Formula, Symmetry, Case, Functional, "Barrier to splitting gaseous NH3 by a learned potential, which relaxed the structures [eV]", "Barrier to splitting adsorbed NH3 by a learned potential, which relaxed the structures [eV]"
GdCu, Pm-3m, (100) surface, "PET-MAD (on structures that it relaxed, not DFT)", 0.00, 0.33